DFT-r2SCAN predicts that AgBiO2 (C2/c) has a volume per atom of 19.1 Å³/atom. r2SCAN+rVV10 gives triclinic BaMoO3Cl2 (P1) a volume per atom of 20.1 Å³/atom. DFT-PBEsol gives cubic perovskite LiBaF3 (+3% uniaxial strain parallel to [001]) a volume per atom of 12.6 Å³/atom. DFT-r2SCAN gives hexagonal BaMo3Te3 (P63/m) a volume per atom of 26.5 Å³/atom.